Computed values

[DFT (r2SCAN)] In3NSb2 (I-4m2): volume of the unit cell = 327.6 Å³, number of atoms in the cell = 12
[DFT-PBEsol] Ba2RuRhGe2 (P-4m2): volume of the conventional unit cell (6 atoms) = 152.9 Å³